DFT results

Within r2SCAN, rhombohedral Ga₂MgGeO₆ [R3, #146] is found to have a conventional cell volume (hexagonal axes, 30 atoms) of 289.2 Å³.

tetragonal NiBr₂ [P4₂/mnm, #136] was studied in rev-vdW-DF2 (remark: doubtful: a missing or small moment may come from starting with too little spin, or none), where its unit-cell volume (6 atoms) equals 130.9 Å³.

cubic GaHgCoRh [F4̄3m, #216] was studied in PBEsol, where its volume of the unit cell equals 229.3 Å³ and its number of atoms in the cell equals 16.

tetragonal SnNbSr₂O₆ [P4/mmm, #123] was studied in PW91, where its volume of the conventional unit cell equals 141.6 Å³ and its number of atoms in the cell equals 10.

Within rev-vdW-DF2, orthorhombic AlPSe₄ [I222, #23] is found to have a unit cell volume (12 atoms) of 330.6 Å³.

tetragonal Al₄RhRu₃Sc₂ [P4mm, #99] was studied in r2SCAN, where its unit cell volume (10 atoms) equals 149.0 Å³.

Within r²SCAN+rVV10, triclinic CuK₂SbCl₆ [P1, #1] is found to have a cell volume V of 277.9 Å³, a number of atoms in the cell of 10 and a volume per atom of 27.79 Å³.

Within r2SCAN, trigonal ReBe₃₅O₃₆ [P3m1, #156] is found to have a volume of the unit cell (72 atoms) of 510.5 Å³ and a volume per atom of 7.090 Å³.

cubic CaSiO₃ perovskite was studied in r²SCAN+D3(BJ)-ATM, where its unit-cell volume (5 atoms) equals 45.23 Å³.

cubic TaZrPb₂O₆ [Fm3̄m, #225] was studied in HSE06, where its volume of the conventional unit cell (Z = 4) equals 552.0 Å³ and its volume per atom equals 13.80 Å³.

hexagonal BiK₃ [P6₃/mmc, #194] was studied in PW91, where its unit-cell volume (8 atoms) equals 365.8 Å³.

rhombohedral Mo₄Ta [R3̄m, #166] was studied in PBEsol, where its unit cell volume (hexagonal axes) equals 243.0 Å³, its number of atoms in the cell equals 15 and its volume per atom equals 16.20 Å³.